DFT results

monoclinic Pb$_{3}$Se$_{2}$Br$_{2}$ (C2/m, No. 12) | r2SCAN+rVV10 | unit cell volume (Z = 2) 462.3 Å³
hexagonal Ca$_{5}$Pb$_{3}$ (P6$_{3}$/mcm, No. 193) | r2SCAN+rVV10 | volume of the conventional unit cell 521.8 Å³ | number of formula units Z 2
ilmenite-type MgGeO$_{3}$ (R$\bar{3}$, No. 148) | rigid-ion Morse (force field) | cell volume (hexagonal axes) 297.8 Å³ | number of formula units Z 6
orthorhombic Sr$_{2}$SnS$_{4}$ (Ama2, No. 40) | PET-MAD-S 1.6 (machine-learned potential) | conventional cell volume 762.2 Å³ | number of atoms in the cell 28 | volume per atom 27.22 Å³
tetragonal LaO$_{2}$H (I4/mcm, No. 140) | r2SCAN+rVV10 | cell volume (Z = 4) 182.2 Å³
monoclinic MgMnTe$_{4}$ (P2$_{1}$/c, No. 14) | r²SCAN | cell volume 346.4 Å³ | number of formula units Z 2
tetragonal MgGeV$_{2}$O$_{8}$ (P$\bar{4}$, No. 81) | HSE | cell volume V (Z = 1) 249.0 Å³ | volume per atom 20.75 Å³
monoclinic HfNb$_{5}$C$_{5}$ (Cm, No. 8) | PET-OMat-S (machine-learned potential) | unit cell volume (22 atoms) 277.1 Å³
fcc CoH | GGA-PBEsol | unit cell volume (Z = 4) 49.04 Å³
triclinic MnGa$_{2}$Se$_{2}$S$_{2}$ (P1, No. 1) | r²SCAN | volume of the unit cell (Z = 1) 164.6 Å³
W2Mo (Cmcm) | GGA-PBEsol | volume of the unit cell 186.8 Å³ | number of formula units Z 4
cubic AgCl (F$\bar{4}$3m, No. 216) | r²SCAN | unit cell volume (8 atoms) 214.7 Å³ | volume per atom 26.83 Å³
orthorhombic BaSi (Pnma, No. 62) | r²SCAN | cell volume V (8 atoms) 250.2 Å³
orthorhombic Sc$_{3}$ReSi$_{3}$ (Pnma, No. 62) | r²SCAN | volume of the unit cell (Z = 4) 482.7 Å³
TiAs (P-6m2) | AM05 | unit cell volume (Z = 1) 33.89 Å³ | volume per atom 16.95 Å³
tetragonal ZnSiBi$_{2}$ (I$\bar{4}$2d, No. 122) | r²SCAN | unit cell volume 489.4 Å³ | number of formula units Z 4
tetragonal scheelite BiVO$_{4}$ (I4$_{1}$/a, No. 88) | GGA-PBEsol | unit cell volume (24 atoms) 302.3 Å³
trigonal AuSbTe$_{2}$ (P3m1, No. 156) | HSE | unit-cell volume (4 atoms) 123.3 Å³
rhombohedral La$_{2}$SbTe (R3m, No. 160) | rSCAN | cell volume V (hexagonal axes) 422.4 Å³ | number of formula units Z 3 | volume per atom 35.20 Å³
rhombohedral Ge$_{3}$Pb$_{11}$ (R3m, No. 160) | GGA-PBEsol | cell volume (hexagonal axes, Z = 3) 1553 Å³
rhombohedral TaSi$_{4}$C$_{5}$ (R3m, No. 160) | PET-MAD-S 1.6 (machine-learned potential) | conventional cell volume (hexagonal axes, Z = 3) 332.8 Å³ | volume per atom 11.09 Å³
monoclinic Rh$_{6}$Al$_{5}$Ga$_{3}$ (Pm, No. 6) | GGA-PBEsol | conventional cell volume 203.8 Å³ | number of atoms in the cell 14
tetragonal SnSiS (P4/nmm, No. 129) | GGA-PBE (remark: doubtful: it relaxed to a cell whose proportions differ from the given one's by over 8%) | volume of the conventional unit cell (6 atoms) 134.6 Å³ | volume per atom 22.44 Å³
monoclinic Re$_{2}$MoTe$_{6}$ (C2/m, No. 12) | r2SCAN+rVV10 | conventional cell volume (Z = 2) 452.7 Å³